DFT results

Compound & Space group & Theory & Result \\
\hline
Mg1 P2 Pb1 & I$\bar{4}$2d & r²SCAN & unit cell volume (16 atoms) 422.6 Å³ \\
zirconium monotelluride & I4$_{1}$md & LDA & unit cell volume 186.0 Å³; number of atoms in the cell 8 \\
Cr1 Na3 O4 & P2$_{1}$ & r2SCAN+U & unit cell volume 233.4 Å³; number of atoms in the cell 16 \\
palladium diselenide & C2/m & r²SCAN & unit cell volume (18 atoms) 371.2 Å³ \\
Ga4 Sr1 & I4/mmm & r²SCAN & unit cell volume 209.2 Å³; number of atoms in the cell 10 \\
As2 In7 P5 & R3m & GFN1-xTB (tight binding) & unit cell volume (hexagonal axes, Z = 3) 1133 Å³ \\
Ga4 N3 P1 & R3m & MS0 & unit cell volume (hexagonal axes) 319.3 Å³; number of formula units Z 3 \\
Ga2 Hg3 I2 Te5 & Amm2 & r2SCAN+rVV10 & unit cell volume (24 atoms) 827.5 Å³ \\
Cs1 Ga1 O2 & Fmm2 & r2SCAN+U & unit cell volume (Z = 8) 703.0 Å³; volume per atom 21.97 Å³ \\
BaGaP2O8 & C2/m & PBEsol & unit cell volume 323.2 Å³; number of atoms in the cell 24; volume per atom 13.47 Å³ \\
N1 O5 Ta1 Ti1 V2 & P1 & r2SCAN+U & unit cell volume 109.7 Å³; number of atoms in the cell 10 \\
Co1 Mo1 Pt1 & Cmmm & SevenNet-l3i5 (machine-learned potential) & unit cell volume 167.8 Å³; number of atoms in the cell 12 \\
Ca4Sb2S & I4/mmm & r2SCAN+SOC & unit cell volume 433.0 Å³; number of atoms in the cell 14 \\
Be1 Cd3 S2 Te2 & R3m & PET-OMat-S (machine-learned potential) & unit cell volume (hexagonal axes, 24 atoms) 663.1 Å³; volume per atom 27.63 Å³ \\
Mg1 S3 Zn2 & Immm & HSE06 & unit cell volume 201.3 Å³; number of formula units Z 2 \\
Cd2 Mg3 S3 Se3 Zn1 & Cm & HSE06 & unit cell volume (24 atoms) 595.0 Å³ \\